DFT results

r2SCAN gives Rb2Hg(SeO3)2 (R-3m) a rms displacement along one axis at 298 K (Rb) of 0.143 Å, a rms displacement along one axis at 298 K (Hg) of 0.122 Å, a rms displacement along one axis at 298 K (Se) of 0.118 Å and a rms displacement along one axis at 298 K (O) of 0.154 Å.

LDA (VWN) predicts that PtCo₂Ti (P4/mmm) (-0.75% (001) biaxial strain) has a magnetic moment of 0.43 μB/atom.

HSE06 predicts that the point defect Au(Cu) in Cu₄RbSe₃ (P4/mmm) (substitution level 1/16) has a substitution energy of 0.73 eV.

DD-RSH-CAM predicts that the point defect Li(Mg) in ordered Mg₀.₂₅Zn₀.₇₅S (P4̄3m) has a transition level above valence band (+1/-1) of 0.96 eV and a transition level below conduction band (+1/-1) of 3.41 eV.

r2SCAN gives L12 Pd₃Ti (Pm3̄m) (at T = 600 K) (remark: metallic, and in good metals electrons carry most of the heat; by r2SCAN, their part is 57 W/(m K) at 300 K; the lattice part leaves out scattering by electrons, so may be too high) a lattice thermal conductivity of 3.7 W/(m K), an isotopically pure lattice thermal conductivity of 3.8 W/(m K), a lattice thermal conductivity in 100 nm grains of 3.3 W/(m K), a lattice thermal diffusivity of 1.4 mm²/s, an isochoric heat capacity of 2.77 MJ/(m³ K) and a heat capacity weighted anharmonic linewidth percent of frequency of 2.8.

r2SCAN+U gives Ti₂O₃ (Immm) a largest atomic moment of 0.64 μB and a magnetisation of 0.00 T.

r2SCAN gives LaB3O6 (P21/c) a bulk modulus of 183 GPa.

r2SCAN predicts that Ba₃Sc₂P₄O₁₆ (P2₁/c) has an electrons per atom (filled shells, O 2p) of 5.1 and a band centre from the valence band top (filled shells, O 2p) of -2.39 eV.

WC+SOC gives rock-salt TlI a computed smallest direct gap of 1.805 eV. As measured, TlI (Cmcm) has a band gap of 2.79 eV.

r2SCAN predicts that Ni₂Mn (Cmcm) has a mean Bader charge (Mn) of 0.61 e and a mean Bader charge (Ni) of -0.31 e.

r2SCAN gives Ba3Sr7Ca2 (P2/m) a magnetic moment of 0.01 μB/atom.

r2SCAN+rVV10 gives CrB₆H₁₆ (P1̄) an elastic constant (C44) of 2.0 GPa, an elastic constant (C55) of 9.4 GPa, an elastic constant (C66) of 4.9 GPa, an elastic constant (C14) of 0.7 GPa, an elastic constant (C15) of -1.0 GPa and an elastic constant (C16) of 1.8 GPa.

r2SCAN gives MnCo4Ga5 (P4/mmm) a rms displacement along one axis at 298 K (Mn) of 0.077 Å, a rms displacement along one axis at 298 K (Co) of 0.072 Å and a rms displacement along one axis at 298 K (Ga) of 0.069 Å.

HSE06+SOC predicts that MgHOF (Pnma) has a computed widest gap near the Fermi level of 6.847 eV and a computed gap between filled and empty levels of 6.847 eV.

r2SCAN with HSE06 band edges gives the Ag₃In/3C-SiC(110) interface (remark: this method failed its lab check) an electron barrier of 0.80 eV and a hole barrier of 1.42 eV.

r2SCAN predicts that black dioptase (CuSiO₃) (R3̄) has a nearest neighbours (Si–O) of 1.62 Å and a nearest neighbours (Cu–O) of 1.91 Å.

r2SCAN gives Zn₄Au₂Ag (P2₁/m) a unscreened plasma energy of free electrons of 5.98 eV, a least unscreened plasma energy over polarisations of 5.37 eV, a lowest plasmon of 10.28 eV, a plasmonic quality −ε1/ε2 at 633 nm of 0.74, a sunlight absorbed by an opaque piece of 23 % and a daylight through a 10 nm film of 15 %.

r2SCAN gives the neutral point defect V(Co) in Ni₄Co₄Mn₄GeSi₃ (Cmmm) (Co-rich) a formation energy of 0.69 eV.

r2SCAN+U predicts that NaVO₅As (P2₁/c) has a volume of 11.8 Å³/atom.

r2SCAN+rVV10 and r2SCAN gives Ag₂CaBaAs₂ (P3̄m1) an electron Frohlich coupling of 0.326, an electron polaron binding of 4.8 meV, an electron polaron mass of 0.043 m_e, a hole Frohlich coupling of 0.544, a hole polaron binding of 8.1 meV and a hole polaron mass of 0.17 m_e.

r2SCAN gives Sc6Te2Se (C2/m) an elastic constant (C44) of 54.5 GPa, an elastic constant (C55) of 41.6 GPa, an elastic constant (C66) of 65.5 GPa, an elastic constant (C15) of -8.5 GPa, an elastic constant (C25) of -2.2 GPa and an elastic constant (C35) of 8.5 GPa.

HSE06 predicts that PtRbAtO₆ (P312) has a computed least direct gap of 2.32 eV, a computed band gap with spin-orbit coupling of 1.99 eV and a computed least direct gap with spin-orbit coupling of 2.04 eV.

r2SCAN gives OsGdSr₂O₆ (C2/m) a Curie Weiss temperature of -113 K.

r2SCAN predicts that Sm5Ge3C (P63/mcm) has a states at the Fermi level per eV per atom of its element (Sm 5d) of 0.81, a states at the Fermi level per eV per atom of its element (Ge 4s) of 0.007, a states at the Fermi level per eV per atom of its element (Ge 4p) of 0.84 and a states at the Fermi level per eV per atom of its element (C 2p) of 0.90.

r2SCAN predicts that In₂Pd₄YCa (P6̄m2) has a states at the Fermi level of 0.50 per eV per atom.

r2SCAN+rVV10 predicts that InAg₂SbS₄ (Pmn2₁) has a nearest neighbours (In–S) of 2.44 Å, a nearest neighbours (Sb–S) of 2.49 Å and a nearest neighbours (Ag–S) of 2.55 Å.

diffusion Monte Carlo on cohesion (with LDA's fixed nodes, against r2SCAN) gives K₂Se₃ (Cmc2₁) a correction by diffusion Monte Carlo to the cohesive energy of 0.01 eV per atom.

r2SCAN+rVV10 shifted to the HSE06 gap predicts that RbLuSe2 (R-3m) has a refractive index at long wavelengths of 2.29, an electronic permittivity of 5.22, a refractive index at 589 nm of 2.42, a birefringence at long wavelengths of 0.096, a birefringence at 589 nm of 0.131 and a Abbe number of 12.

r2SCAN predicts that Mg6AgSn (P-6m2) has a resistivity times mean free path along worst axis of 17.7 ×10⁻¹⁶ Ω m².

r2SCAN predicts that AlCoFe₆ (P4/mmm) has a shear modulus of 90.2 GPa, a Young's modulus of 231 GPa, a Poisson ratio of 0.28, a density of 7.37 g/cm³, a hydrostatic bulk modulus of 174 GPa and a universal anisotropy index of 1.3.

r2SCAN gives Ag₄Pd₄Mg (I4/mmm) a shear modulus of 44.4 GPa, a Young's modulus of 120 GPa, a Poisson ratio of 0.35, a density of 10.1 g/cm³, a hydrostatic bulk modulus of 129 GPa and a universal anisotropy index of 1.0.

r2SCAN+rVV10 gives UCu₃K₂S₅ (Cmcm) a shear modulus of 24 GPa and a Young's modulus of 60 GPa.